Computed values

With AMSET without the carriers' screening of phonons (r²SCAN's bands fitted to HSE06's, with spin-orbit coupling), we obtain for chalcopyrite MgSnAs2 (space group I-42d, tetragonal) a share of polar phonons in the pure crystal's scattering of holes at 600 K of 91 %, a ratio of the best axis's peak power factor with holes at 600 K by AMSET to the worst axis's at that doping of 1.0, a peak power factor with holes at 600 K by AMSET along the best axis of 22.9 μW/(cm K²), a conductivity with 10¹⁹ holes per cm³ at 600 K by AMSET of 52 S/cm and a mobility with 10¹⁹ holes per cm³ at 600 K by AMSET of 32 cm²/(V s).